Simulation summary

Calculations on lithium incorporated on the tin sublattice in rutile tin dioxide (P42/mnm) (growth conditions most conducive to defect formation) with r²SCAN with HSE06 band edges (remark: further charges may be stable) yield an E_f(q = -1, EF = E_VBM) of 7.60 eV, an E_f(q = -2, EF = E_VBM) of 9.11 eV and an E_f(q = -3, EF = E_VBM) of 11.23 eV.

With DFT-r2SCAN, we obtain for ZnGeF4 (P21) an atomic volume of 15 Å^3/atom.

With DFT-r2SCAN, we obtain for PdCu6Ga (P-6m2) a principal component of the electric field gradient at the gallium site of 0.37 ×10²¹ V/m², a Ga quadrupolar asymmetry parameter ηQ of 0.00, a magnitude of the Ga quadrupole coupling constant of 1.52 MHz and a maximum gallium nuclear quadrupole resonance (NQR) frequency of 0.759 MHz.

With DFT-r2SCAN, we obtain for the Pb4CdS5(001) surface (I4/m) (8.8-Å-thick slab) a surface energy per unit area of 0.3 J/m².

Calculations on Ba2YTaO6 (I4/m) with DFT-r2SCAN yield a position of the strongest infrared absorption band of 525 cm-1, an absolute infrared intensity of the most intense band of 2754 km/mol, an infrared intensity sum of 11685 km/mol and a highest longitudinal-optic (LO) polar mode frequency of 691 cm-1.

With DFT-r2SCAN, we obtain for Ca6Bi2ON (Fm-3m) a modulus of elasticity in shear of 40.9 GPa, a Young's modulus of elasticity of 98.9 GPa, a transverse contraction ratio of 0.21, a mass density of 4.98 g/cm^3, a bulk modulus of 56.7 GPa and a universal anisotropy of 0.27.

Calculations on SrP8 (P-1) with DFT-r2SCAN yield a formation enthalpy of -0.4 eV per atom.

With r²SCAN+rVV10, we obtain for TcCl4F (P-1) a formation enthalpy of -1.2 eV per atom.

Calculations on Mo2ReO8 (C2/m) with r²SCAN+U yield a highest magnetic moment on any atom of 0.92 μ_B and a saturation magnetisation μ_0M_s of 0.00 T.

Calculations on ordered Ta0.5Nb1.5Ga (Cmmm) with DFT-r2SCAN yield a modulus of elasticity in shear of 53.3 GPa, a Young's modulus of elasticity of 145 GPa, a transverse contraction ratio of 0.36, a mass density of 9.81 g/cm^3, a bulk modulus of 173 GPa and a universal anisotropy of 6.1.

Calculations on BaSr3Cu (Pm-3m) with DFT-r2SCAN yield a formation enthalpy of 0.0 eV per atom.

With DFT-r2SCAN, we obtain for ScGaAl (Pnma) a formation enthalpy of -0.6 eV per atom.

Calculations on Yb2ScNbO6 (Fm-3m) with DFT-r2SCAN yield an average electron effective mass of 0.60 m0.

With DFT-r2SCAN, we obtain for In2Se2S (I41md) a formation enthalpy of -0.7 eV per atom.

Calculations on carbon incorporated on the oxygen sublattice in α-niobium dioxide (crystallographic site 16f, atomic coordinates (0.01, 0.37, 0.99)) with r²SCAN with HSE06 band edges (remark: further charges may be stable; The perfect crystal gains by a distortion that a defect or a carrier set off in another calculation, so it is probably unstable at 0 K, and these numbers are for the undistorted form) yield a trap level Et − Ev (0/−) of 0.97 eV, a trap depth Ec − Et (0/−) of 0.53 eV, a trap level Et − Ev (−/2−) of 1.05 eV and a trap depth Ec − Et (−/2−) of 0.45 eV.

Calculations on a neutral gallium monovacancy (7-fold site) in Ni3Ga7 (Im-3m) (40-atom simulation cell, Ga-rich chemical potentials) with r²SCAN+rVV10 yield a formation energy of 2.0 eV.

With r²SCAN + SOC, we obtain for electrons in monoclinic silver carbonate (remark: The undoped crystal's own electrons and holes change the coefficient by 10 μV/K or more up to 10¹⁹ per cm³ at 900 K, and the second set's often at heavier doping and lower temperature too. Those values hang on the gap, and on giving electrons and holes the same relaxation time. r2SCAN usually makes a gap too narrow. HSE06 gives these bands a gap of 1.87 eV) a max. power factor/τ (T = 600 K) of 13 ×10¹⁰ W/(m K² s) and a max. power factor/τ (T = 900 K) of 24 ×10¹⁰ W/(m K² s).

With DFT-r2SCAN, we obtain for NiGaCr4S8 (F-43m) an elastic tensor component C11 of 155 GPa, an elastic tensor component C12 of 62.7 GPa and an elastic tensor component C44 of 51.8 GPa.

Calculations on Ca2Co2P2N (C2/m) with DFT-r2SCAN yield a Co magnetic moment of 0.69 μ_B and a N magnetic moment of 0.16 μ_B.

With rVV10, we obtain for Ti3S2Se3Te (P3m1) a lowest optical phonon frequency at Γ (imaginary shown as negative) of 23.29 cm-1.

With r²SCAN + SOC, we obtain for SrLaI4 (C2/c) (remark: The undoped crystal's own electrons and holes change the coefficient by 10 μV/K or more up to 10²⁰ per cm³ at 300 K, up to 10²⁰ at 600 K and up to 10²⁰ at 900 K, and the second set's often at heavier doping and lower temperature too. Those values hang on the overlap, and on giving electrons and holes the same relaxation time. r2SCAN can close a real gap) a S (undoped, highest-σ direction, 600 K) of 13 μV/K, a S (undoped, highest-σ direction, 900 K) of 18 μV/K, a zero-doping Seebeck coefficient at room temperature in the second most conductive principal direction of 17 μV/K, a zero-doping Seebeck coefficient at 600 K in the second most conductive principal direction of 2 μV/K and a zero-doping Seebeck coefficient at 900 K in the second most conductive principal direction of -38 μV/K.

With r²SCAN shifted to the HSE06 gap, we obtain for AgBiCu2F8 (I422) an optical absorption edge at 1 μm⁻¹ (direct transitions only) of 3.95 eV, a calculated onset energy in excess of the band gap Eg of 0.03 eV, an optical absorption edge at 10 μm⁻¹ (direct transitions only) of 3.96 eV, a direct absorption coefficient at 589 nm of 0.00 per μm and an ideal solar cell efficiency for a 0.5 μm thick absorber with direct absorption only of 0.0 %.

Calculations on an oxygen monovacancy in ordered Ga1.75Al0.25O3 (P-1) (atomic position 2i: 0.45, 0.22, 0.44) with DD-RSH-CAM (remark: further charges may be stable) yield a trap level Et − Ev (2+/0) of 4.18 eV and a trap depth Ec − Et (2+/0) of 1.78 eV.

Calculations on Nd2MgNi2 (P4/mbm) with DFT-r2SCAN (remark: metallic, and in good metals electrons carry most of the heat) yield a Wiedemann–Franz estimate of κe at room temperature of 14 W m-1 K-1, a bulk/shear modulus ratio of 2.56, a longitudinal speed of sound of 3.87 km s⁻¹, a transverse sound velocity of 1.96 km s⁻¹, a mean acoustic wave velocity of 2.19 km s⁻¹, a Debye temperature (ΘD) of 234 K and a minimum lattice thermal conductivity of 0.56 W m-1 K-1.

With r²SCAN+rVV10, we obtain for Sn5Te6 (R-3m) a R at λ = 450 nm of 59 %, a R at λ = 550 nm of 67 %, a R at λ = 633 nm of 62 % and a R at λ = 650 nm of 61 %.

With r²SCAN on a learned potential's paths, we obtain for migration of the oxygen vacancy in ordered Hf0.5Zr0.5O2 (Cmmm) (ion charge: -2, path: the easiest that leads in all three directions) a 3D migration barrier of 1.16 eV.

With r²SCAN+rVV10, we obtain for C10H6N2O4Se2 (P21/c) a calculated smallest direct gap of 1.15 eV.

Calculations on CaGeCl4 (C2/m) (in the unit cell of CaSnCl4) with r²SCAN+rVV10 yield a nearest-neighbor distance averaged over all atoms of 2.728 Å and a mean distance d_avg of the 6 nearest atoms from the Ge site of 2.726 Å.

Calculations on TiV2AlC2 (P63/mmc) with DFT-HSE06 yield a bulk modulus of 212 GPa.

Calculations on Na3VSi4O11·H2O (P-1) with r²SCAN+U yield a saturation magnetisation μ_0M_s of 0.090 T.

With DFT-r2SCAN, we obtain for Li2AgSn (F-43m) a nearest-neighbour Li–Ag distance of 2.83 Å, a nearest-neighbour spacing d(Li–Li) of 2.83 Å and a nearest-neighbour Li–Sn distance of 2.83 Å.

With DFT-r2SCAN, we obtain for the Sc2Rh4InAl(001) surface (P4/mmm) (ScIn termination above 2 Rh) a work function φ of 3.9 eV.